Simulation summary

BiSr₄O₇ [P2₁], 300 K
functional: r²SCAN
lattice thermal conductivity along the a axis within a single 100 nm grain: 1.3 W/m·K
intragranular κ_lat along the b axis (grain size 100 nm): 1.1 W/m·K
c-axis lattice thermal conductivity of a single 100 nm grain: 1.3 W/m·K

UNaRb₂Cl₆ [P2₁/c]
functional: r²SCAN+U
U magnetic moment: 2.71 Bohr magnetons